DFT results

AgCa₂LiCl₆ in R3 by N12 => conventional cell volume (hexagonal axes, 30 atoms) 723.8 Å³, volume per atom 24.13 Å³
PdTiP in P6̄2m by DFT-r2SCAN => conventional cell volume (Z = 3) 129.6 Å³, volume per atom 14.40 Å³
orthorhombic lanthanum scandium oxide in Pnma by DFT-PBEsol => conventional cell volume (20 atoms) 261.3 Å³
Zn3InGaSe6 in R3m by MACE-MPA-0 (machine-learned potential) => conventional cell volume (hexagonal axes) 843.9 Å³, number of formula units Z 3
La₃Si₂ in P4/mbm by DFT-PBE => conventional cell volume 282.3 Å³, number of atoms in the cell 10, volume per atom 28.23 Å³
Be₂Si₂P₃Bi in C2 by DFT (LDA) => conventional cell volume (16 atoms) 292.2 Å³, volume per atom 18.26 Å³
GaZn₂AgTe₄ in Pm by PET-MAD-S 1.6 (machine-learned potential) => conventional cell volume (8 atoms) 239.7 Å³
rubidium hexafluorozirconate in P3̄m1 by DFT-r2SCAN => conventional cell volume (Z = 1) 154.9 Å³
AlPtSc in Pnma by SevenNet-l3i5 (machine-learned potential) => conventional cell volume 214.0 Å³, number of formula units Z 4
AuTa₄SiC₂ in P6̄m2 by PET-MAD-S 1.6 (machine-learned potential) => conventional cell volume (8 atoms) 112.8 Å³
SrGa₂Se₄O₁₂ in P1̄ by DFT-r2SCAN => conventional cell volume (38 atoms) 523.6 Å³
PuCoTlCl₆ in Cc by r2SCAN+U => conventional cell volume (Z = 4) 1107 Å³
SnSi₃Ge₃C in Cm by GFN1-xTB (tight binding) => conventional cell volume 326.6 Å³, number of atoms in the cell 16
Bi2YScO6 in P3m1 by SevenNet-l3i5 (machine-learned potential) => conventional cell volume 142.0 Å³, number of atoms in the cell 10, volume per atom 14.20 Å³
Sr₂GeTcO₆ in P6₃/mmc by DFT-r2SCAN => conventional cell volume 475.2 Å³, number of atoms in the cell 40, volume per atom 11.88 Å³
ZrSc₂Zn in P4/mmm by SOGGA => conventional cell volume 81.21 Å³, number of atoms in the cell 4, volume per atom 20.30 Å³
rock-salt lithium bromide in Fm3̄m by PET-OMAD-S (machine-learned potential) => conventional cell volume (Z = 4) 158.4 Å³
ordered GaP₀.₂Sb₀.₈ in Cm by PET-OMAD-S (machine-learned potential) => conventional cell volume 531.0 Å³, number of atoms in the cell 20, volume per atom 26.55 Å³
magnesium silicon nitride in P6̄m2 by SevenNet-0 (machine-learned potential) => conventional cell volume (Z = 1) 41.17 Å³, volume per atom 10.29 Å³
AlPo in P6₃/mmc by r2SCAN+rVV10 => conventional cell volume (Z = 4) 269.8 Å³
fct CoPt by SCAN (remark: not the ground state) => conventional cell volume (2 atoms) 26.72 Å³
Mn₂Cs₆O₇ in P2₁/c by PBE+U => conventional cell volume 743.1 Å³, number of formula units Z 2
SrRu2GeAs in I4mm by MACE-MPA-0 (machine-learned potential) => conventional cell volume 199.2 Å³, number of atoms in the cell 10
Cu₄Ge in P4/nbm by HSEsol => conventional cell volume 132.6 Å³, number of atoms in the cell 10
LaOF in P4/nmm by MACE-MPA-0 (machine-learned potential) => conventional cell volume 86.39 Å³, number of atoms in the cell 6, volume per atom 14.40 Å³
Ni₃PtFe₃Mn in P4mm by DFT-r2SCAN => conventional cell volume 97.71 Å³, number of atoms in the cell 8
Au₄BrCl₃ in Imm2 by DFT-PBE => conventional cell volume 468.5 Å³, number of formula units Z 2
Mg₅Hf in P2/m by SCAN+rVV10 => conventional cell volume 129.5 Å³, number of formula units Z 1
lanthanum orthovanadate in I4₁/a by DFT-r2SCAN => conventional cell volume (24 atoms) 323.0 Å³
rock-salt RbF in Fm-3m by DFT-PBEsol => conventional cell volume (8 atoms) 178.6 Å³, volume per atom 22.33 Å³
MgGeAs2 in I-42d by DFT-r2SCAN => conventional cell volume (Z = 4) 394.6 Å³
CsSbB6O12 in R-3 by r2SCAN+rVV10 => conventional cell volume (hexagonal axes) 709.8 Å³, number of formula units Z 3